{"formula": "triclinic ThS2Br2", "sg": "#2", "xc": "HSE06 hybrid DFT", "calculated least direct gap [eV]": 3.18, "calculated band gap with spin-orbit coupling [eV]": 3.16, "calculated least direct gap with spin-orbit coupling [eV]": 3.19}
{"formula": "monoclinic LaY3Ti4O12", "sg": "#6", "xc": "HSE06 hybrid DFT", "calculated least direct gap [eV]": 2.10}